Crystal & Method & Remark & Electron barrier [eV] & Hole barrier [eV] \\
\hline
BaMoO$_3$(110) deposited on Cs$_2$PtC$_2$(10-10) & r2SCAN+rVV10 with HSE06 band edges & this method failed a lab check: a barrier's change between two metals on one substrate & 1.47 & 0.0477 \\